Simulation summary

Task: estimate the r2SCAN result for the SrIn₂I₄(100) surface [C2/m] (18.2 Å slab).
Answer: surface energy 0.05 J/m2

Task: estimate the PBEsol result for the Hf₄ZrC₂N₃(100) surface [C2/m] (4.7 Å slab).
Answer: surface energy 3.24 J/m2